Calculated properties

LiVO3 (Cc) by DFT-r2SCAN -> optical dielectric constant calculated with r2SCAN 2.83